{"compound": "Ni4Cu3Zn2", "space_group": "C2/m", "method": "r2SCAN meta-GGA", "energy above hull [meV/atom]": 34, "cohesive energy [eV/atom]": 3.77, "states at Fermi level [per eV per atom]": 0.48, "unenhanced Sommerfeld coefficient [mJ/(mol K²)]": 10.08, "density [g/cm³]": 9.13}